Simulation summary

When Co₄Cr₁₆O₃₉ in Pmm2 is calculated with r2SCAN+U (remark: the magnetic order is undecided), the total magnetic moment per atom is 0.47 Bohr magnetons per atom.
We ran r2SCAN+rVV10 on Na₃MgP in P4/nmm and found that its total magnetic moment per atom is 0.00 Bohr magnetons per atom.
When Ca₃Au₄Cd in Im-3m is calculated with r²SCAN, the total magnetic moment per atom is 0.00 Bohr magnetons per atom.
When K₂In₂SiS₄ in P2₁ is calculated with r²SCAN, the total magnetic moment per atom is 0.00 Bohr magnetons per atom.
When TlCaI₃ in Imma is calculated with HSEsol, the total magnetic moment per atom is 0.00 Bohr magnetons per atom.
When ScTlPo2 in R-3m is calculated with r²SCAN, the total magnetic moment per atom is 0.00 Bohr magnetons per atom.
When AlICl4 in C2/c is calculated with rev-vdW-DF2, the total magnetic moment per atom is 0.00 Bohr magnetons per atom.
We ran r²SCAN on triclinic CaGe₂O₅ and found that its total magnetic moment per atom is 0.00 Bohr magnetons per atom.
When MoOs₂Ir in Cmcm is calculated with r²SCAN, the total magnetic moment per atom is 0.00 Bohr magnetons per atom.
We ran r2SCAN+rVV10 on Sc₃CdN in Pm-3m and found that its total magnetic moment per atom is 0.00 Bohr magnetons per atom.
When SrCdSnS₄ in I-4 is calculated with r²SCAN, the total magnetic moment per atom is 0.00 Bohr magnetons per atom.
When Ba₄ThTi₃O₁₂ in R3m is calculated with GGA-PBEsol, the total magnetic moment per atom is 0.00 Bohr magnetons per atom.